According to rev-vdW-DF2, In2O (Pn-3m) has a volume of the unit cell of 133.4 Å³ and a number of atoms in the cell of 6. At the r2SCAN level, TlPbGeO3F (P-6m2) shows a unit cell volume of 138.6 Å³ and a number of formula units Z of 1. According to HSE12s, Co2LiSn (Fm-3m) (remark: doubtful: a missing or small moment may come from starting with too little spin, or none) has a conventional cell volume of 199.0 Å³ and a number of formula units Z of 4. According to r²SCAN+rVV10, C9H6CoN6O2 (C2/m) has a unit-cell volume (Z = 4) of 1001 Å³ and a volume per atom of 10.43 Å³. At the r2SCAN level, AcNi2As2 (I4/mmm) shows a cell volume V (Z = 2) of 186.9 Å³. At the PBEsol level, KRhSe2 (R-3m) shows a volume of the conventional unit cell (hexagonal axes) of 267.5 Å³ and a number of formula units Z of 3. According to HISS, V3Co (Pm-3n) has a unit cell volume (8 atoms) of 95.25 Å³. According to r2SCAN, Li2In3 (P-3m1) has a unit cell volume (5 atoms) of 106.2 Å³ and a volume per atom of 21.24 Å³.